Computed values

crystal; space group; case; theory; calculated direct band gap [eV]
AlB2P2As; I-4m2; +1.5% uniaxial strain along [001], other dimensions held; HSE06@PBE; 1.496